Calculated properties

Compound	Space group	Method	E_above_hull [meV/atom]	Atomization energy per atom [eV atom⁻¹]	Electronic DOS g(EF) [per eV per atom]	γ_bare [mJ/(mol K²)]	ρ [g/cm^3]
SrRu2Ga2C	P4/mmm	r2SCAN meta-GGA	0.0	4.97	0.23	3.24	7.56
Mn3Ni	Pmmn	r2SCAN meta-GGA	1	3.73	0.29	2.68	7.10